Computed values

formula & symmetry & theory & result \\
\hline
AlSi$_{3}$N$_{5}$ & Cmc2$_{1}$, #36 & r2SCAN meta-GGA & cell volume (36 atoms) 378.7 Å³ \\
Rb$_{2}$Se$_{2}$ & P-62m, #189 & r2SCAN meta-GGA & cell volume 472.9 Å³; number of formula units Z 3; volume per atom 39.41 Å³ \\
Sc$_{2}$SrB$_{2}$O$_{7}$ & R32, #155 & DFT (PBEsol) & conventional cell volume (hexagonal axes, Z = 3) 591.4 Å³; volume per atom 16.43 Å³ \\
Cd$_{2}$SeS & P-4m2, #115 & Stillinger-Weber (force field) & conventional cell volume 104.9 Å³; number of formula units Z 1 \\
anti-NiAs-type NbN & - & PET-OMat-S (machine-learned potential) & conventional cell volume 43.72 Å³; number of formula units Z 2; volume per atom 10.93 Å³ \\
IrCoMg$_{4}$La$_{2}$ & Amm2, #38 & r2SCAN meta-GGA & cell volume V (16 atoms) 369.3 Å³ \\
Pt$_{4}$Ni$_{4}$Fe & I4/mmm, #139 & r2SCAN meta-GGA & volume of the unit cell 235.8 Å³; number of atoms in the cell 18; volume per atom 13.10 Å³ \\
Ge$_{3}$Sn & P-4m2, #115 & DFT (PBEsol) & volume of the conventional unit cell 102.7 Å³; number of formula units Z 1 \\
Sn4SiGe3O16 & Pmm2 & DFT (PBE) & conventional cell volume (24 atoms) 263.9 Å³ \\
TlSc(AsO4)2 & I-4m2 & r²SCAN+rVV10 & unit-cell volume (24 atoms) 291.8 Å³ \\
VHfO$_{3}$ & R3c, #161 & r²SCAN+U & cell volume V (hexagonal axes) 351.3 Å³; number of formula units Z 6 \\
CdSb & Pbca, #61 & r2SCAN meta-GGA & cell volume V (16 atoms) 470.9 Å³ \\
NbTl$_{2}$RbSe$_{4}$ & I-42m, #121 & r²SCAN+rVV10 & cell volume (Z = 2) 508.9 Å³ \\
Os$_{2}$ZrHfSb$_{2}$ & P-4m2, #115 & r2SCAN meta-GGA & cell volume (6 atoms) 126.9 Å³ \\
HS & P6$_{3}$mc, #186 & DFT-LDA & unit-cell volume 46.70 Å³; number of atoms in the cell 4; volume per atom 11.67 Å³ \\
cubic PbCsBr$_{3}$ & - & LAK & unit-cell volume 213.9 Å³; number of formula units Z 1 \\
Ga$_{2}$Cu$_{2}$Li$_{4}$Cs$_{4}$Se$_{5}$S$_{3}$ & C2, #5 & HSEsol & volume of the conventional unit cell (80 atoms) 1936 Å³ \\
PtLi$_{2}$Te & F-43m, #216 & r²SCAN+rVV10 & conventional cell volume 258.7 Å³; number of formula units Z 4 \\
Co3Ni3C & P31m & DFT (PBEsol) & conventional cell volume 69.02 Å³; number of atoms in the cell 7; volume per atom 9.860 Å³ \\
In$_{2}$Pd$_{4}$YCa & P-6m2, #187 & r2SCAN meta-GGA & unit-cell volume (8 atoms) 163.4 Å³ \\
Ag$_{2}$La & Imma, #74 & SevenNet-0 (machine-learned potential) & unit-cell volume 298.6 Å³; number of formula units Z 4; volume per atom 24.88 Å³ \\
BaHOBr & P3m1 & r²SCAN+D4 & unit cell volume 86.77 Å³; number of atoms in the cell 4 \\
LiFeF6 & R-3 & MS1 & unit-cell volume (hexagonal axes) 322.4 Å³; number of atoms in the cell 24; volume per atom 13.43 Å³ \\
Sc$_{4}$TlSe$_{3}$ & P6$_{3}$/mmc, #194 & r²SCAN+rVV10 & volume of the conventional unit cell (16 atoms) 340.6 Å³; volume per atom 21.29 Å³ \\